1. Mo0.5W0.5Te2 on HfSeS: r2SCAN+rVV10 binding energy 15.48 meV/Å², spacing 3.598 Å, interface dipole -0.12 eV
2. Mo0.75W0.25Te2 on MoS2: r2SCAN+rVV10 binding energy 17.6 meV/Å², spacing 3.64 Å, interface dipole -0.101 eV
3. 2D heterostructure WSeTe/HfSe₂: r2SCAN+rVV10 (remark: unreliable, as it has next to no gap) binding energy 15.89 meV/Å², spacing 3.688 Å, interface dipole -0.253 eV
4. 2D heterostructure WTeS/Mo₀.₅W₀.₅Te₂: r2SCAN+rVV10 binding energy 17.80 meV/Å², spacing 3.603 Å, interface dipole 0.133 eV
5. 2D heterostructure WSe₂/WSeS: r2SCAN+rVV10 binding energy 17.6 meV/Å², spacing 3.49 Å, interface dipole -0.0469 eV